Simulation summary

With r²SCAN, we obtain for CuNbO3F in P-1 a total spin moment of 0.00 μB per formula unit.
With r²SCAN, we obtain for Hf4MoAs3 in I4/mcm a net moment per formula unit of 0.00 μB.
Calculations on Fe2PdMn3Ni9 in Imm2 with GGA-PBEsol (remark: another spin order may be lower) yield a magnetic moment of 20.40 μB per formula unit.
Calculations on FeAl5 in P-62m with HSE (remark: another spin order may be lower) yield a net moment of 1.77 μB/formula unit.
Calculations on Al2GeO5 in C2/c with HSE yield a magnetic moment of 0.00 μB per formula unit.
Calculations on Cs4MnPd3F12 in R-3m with r²SCAN (remark: another spin order may be lower) yield a total magnetic moment of 3.0 μB/formula unit.
Calculations on Na2SeI6 in Fddd with r2SCAN+rVV10 yield a magnetic moment of 0.00 μB/formula unit.
With r²SCAN, we obtain for K2Zn2PdO4 in Pbam a net magnetic moment of 0.00 μB/formula unit.
Calculations on Co2VSi in Fm-3m with RPBE yield a total magnetic moment of 2.99 μB/formula unit.
With revPBE, we obtain for Zr3Co3Ge2Si in P-6 (remark: another spin order may be lower) a total spin moment per formula unit of 0.69 μB.
Calculations on Cs5Au2 in C2/c with r²SCAN yield a net moment per formula unit of 0.49 μB.
With GGA-PBEsol, we obtain for inverse Heusler Mn2CoGe (remark: doubtful) a net moment of 3.0 μB per formula unit.
With r2SCAN+rVV10, we obtain for Rb3VSe4 in Pnma a net moment per formula unit of 0.00 μB.